Calculated properties

DFT (r2SCAN) gives tetragonal BaMgRhGa2 (P4/mmm) a spectral reflectance R(λ) at 450 nm of 51 %, a spectral reflectance R(λ) at 550 nm of 45 %, a spectral reflectance R(λ) at 633 nm of 45 % and a spectral reflectance R(λ) at 650 nm of 44 %. DFT (r2SCAN) gives monoclinic Sc2AlGe (P21/m) a spectral reflectance R(λ) at 450 nm of 45 %, a spectral reflectance R(λ) at 550 nm of 46 %, a spectral reflectance R(λ) at 633 nm of 43 % and a spectral reflectance R(λ) at 650 nm of 43 %. DFT (r2SCAN) gives ScIrCuAl (F-43m) a spectral reflectance R(λ) at 450 nm of 40 %, a spectral reflectance R(λ) at 550 nm of 37 %, a spectral reflectance R(λ) at 633 nm of 49 % and a spectral reflectance R(λ) at 650 nm of 53 %. DFT (r2SCAN) gives EuAuIn (Pnma) a spectral reflectance R(λ) at 450 nm of 52 %, a spectral reflectance R(λ) at 550 nm of 55 %, a spectral reflectance R(λ) at 633 nm of 56 % and a spectral reflectance R(λ) at 650 nm of 57 %. DFT (r2SCAN) predicts that hexagonal BaPd2Ga (P63/mmc) has a spectral reflectance R(λ) at 450 nm of 45 %, a spectral reflectance R(λ) at 550 nm of 43 %, a spectral reflectance R(λ) at 633 nm of 52 % and a spectral reflectance R(λ) at 650 nm of 53 %. DFT (r2SCAN) gives cubic MgNiPdAl (F-43m) a spectral reflectance R(λ) at 450 nm of 45 %, a spectral reflectance R(λ) at 550 nm of 45 %, a spectral reflectance R(λ) at 633 nm of 54 % and a spectral reflectance R(λ) at 650 nm of 57 %. DFT (r2SCAN) gives tetragonal CoNi9Ge2 (P4/mmm) a spectral reflectance R(λ) at 450 nm of 62 %, a spectral reflectance R(λ) at 550 nm of 67 %, a spectral reflectance R(λ) at 633 nm of 69 % and a spectral reflectance R(λ) at 650 nm of 70 %. DFT (r2SCAN) predicts that trigonal AgSeF6 (P312) has a spectral reflectance R(λ) at 450 nm of 2 %, a spectral reflectance R(λ) at 550 nm of 2 %, a spectral reflectance R(λ) at 633 nm of 6 % and a spectral reflectance R(λ) at 650 nm of 8 %. DFT (r2SCAN) gives orthorhombic YCo2Zn5 (Immm) a spectral reflectance R(λ) at 450 nm of 59 %, a spectral reflectance R(λ) at 550 nm of 66 %, a spectral reflectance R(λ) at 633 nm of 70 % and a spectral reflectance R(λ) at 650 nm of 70 %. DFT (r2SCAN) gives hexagonal Y3CuGa2Al3 (P-62m) a spectral reflectance R(λ) at 450 nm of 52 %, a spectral reflectance R(λ) at 550 nm of 52 %, a spectral reflectance R(λ) at 633 nm of 54 % and a spectral reflectance R(λ) at 650 nm of 54 %. DFT (r2SCAN) predicts that orthorhombic Y5Ni2Au2 (Cmce) has a spectral reflectance R(λ) at 450 nm of 50 %, a spectral reflectance R(λ) at 550 nm of 53 %, a spectral reflectance R(λ) at 633 nm of 52 % and a spectral reflectance R(λ) at 650 nm of 53 %. DFT (r2SCAN) predicts that YPt9Al2 (P4/mmm) has a spectral reflectance R(λ) at 450 nm of 64 %, a spectral reflectance R(λ) at 550 nm of 59 %, a spectral reflectance R(λ) at 633 nm of 56 % and a spectral reflectance R(λ) at 650 nm of 54 %.